First-principles data

When α′-NaO5V2 (on the r2SCAN+D4 structure) is calculated with PBEsol+U (remark: on the structure from r²SCAN+D4, of the electrons alone, at long wavelengths), the refractive index is 2.91 and the birefringence magnitude is 2.15.
We ran DFT-r2SCAN on Al3GaN4 (P-43m) and found that its refractive index is 2.128.
When trirutile O6Ta2V is calculated with HSEsol, of the electrons alone, at long wavelengths, the refractive index is 2.414 and the birefringence magnitude is 0.250.
When alpha-bismuth tantalate is calculated with r2SCANh (remark: of the electrons alone, at long wavelengths), the refractive index is 2.25 and the birefringence magnitude is 0.0543.
Experimentally, AlN (P63mc) has a refractive index of 2.2 (wurtzite, 300 K). When wurtzite aluminum nitride (P6_3mc) (on the r2SCAN structure) is calculated with r2SCAN with independent particles and r2SCAN's gap, at 589 nm, the refractive index is 2.09 and the birefringence magnitude is 0.0456.
Experiment gives Bi12GeO20 (I23) a refractive index of 2.55. When Bi12GeO20 (I23) is calculated with RPBE (remark: of the electrons alone, at long wavelengths), the refractive index is 2.44 and the birefringence magnitude is 0.000.